DFT results

Calculations on WYN3 in R3c with r²SCAN yield a unit cell volume (hexagonal axes) of 366.7 Å³ and a number of atoms in the cell of 30.
Calculations on InGaS3 in Cmc2_1 with optB88-vdW yield a unit cell volume (20 atoms) of 459.0 Å³ and a volume per atom of 22.95 Å³.